Calculated properties

Cs2 Sc1 Se3 [Cmcm] by r2SCAN+rVV10 → energy above hull 58 meV/atom, cohesive energy 3.89 eV/atom, states at Fermi level 0.09 per eV per atom, unenhanced Sommerfeld coefficient 1.26 mJ/(mol K²), density 4.29 g/cm³
Fe2 Lu1 Si2 [I4/mmm] by r²SCAN → energy above hull 0.0 meV/atom, cohesive energy 5.16 eV/atom, states at Fermi level 0.30 per eV per atom, unenhanced Sommerfeld coefficient 3.50 mJ/(mol K²), density 7.61 g/cm³